Computed values

When NaMgSb [P4/nmm, #129] is calculated with r2SCAN+rVV10, the unit cell volume is 162.2 Å³ and the number of atoms in the cell is 6. We ran LAK on TiAlC2 [P-6m2, #187] and found that its unit cell volume (Z = 1) is 47.78 Å³ and its volume per atom is 11.95 Å³. We ran r2SCAN+rVV10 on K2Bi(BO3)(CO3) [R-3m, #166] and found that its cell volume (hexagonal axes, Z = 6) is 938.5 Å³. We ran r2SCAN on La2Cr2CSi2 [I4/mmm] and found that its unit-cell volume is 263.7 Å³ and its number of atoms in the cell is 14. We ran PBEsol on Nb4Co7Cu [P2/m, #10] and found that its unit cell volume is 148.4 Å³ and its number of formula units Z is 1. When WSb2 [Pa-3, #205] is calculated with LAK, the unit cell volume is 311.2 Å³ and the number of formula units Z is 4. We ran PBEsol on UCuAs2 [P4/nmm, #129] and found that its unit cell volume is 142.2 Å³ and its number of atoms in the cell is 8. When Al3GaGe4Se4 [C2/m, #12] is calculated with HSE06+D3, the unit cell volume is 1199 Å³, the number of formula units Z is 4 and the volume per atom is 24.98 Å³. We ran SevenNet-l3i5 (machine-learned potential) on AuSnAs [P3m1, #156] and found that its volume of the unit cell is 69.37 Å³ and its number of formula units Z is 1. When Eu2AlTaO6 [Fm-3m, #225] is calculated with r2SCAN, the conventional cell volume is 470.0 Å³ and the number of formula units Z is 4. We ran r2SCAN on BaCdOSe [P6_3mc, #186] and found that its unit cell volume (Z = 2) is 203.7 Å³. When Sc2PtLi [Fm-3m, #225] is calculated with LDA, the unit-cell volume (16 atoms) is 269.7 Å³. When NbMo2S3Se3 [Cm, #8] is calculated with PBE+D3(BJ), the volume of the unit cell is 335.4 Å³ and the number of atoms in the cell is 18. When Ag2CuSn2 [I4/mmm, #139] is calculated with r2SCAN, the conventional cell volume is 200.4 Å³ and the number of formula units Z is 2. When ZnAlAsSe [R3m] is calculated with PBEsol, the cell volume (hexagonal axes) is 270.9 Å³ and the number of atoms in the cell is 12. When Sc5SbTe5 [C2/m, #12] is calculated with r2SCAN+rVV10, the unit-cell volume (Z = 2) is 594.4 Å³.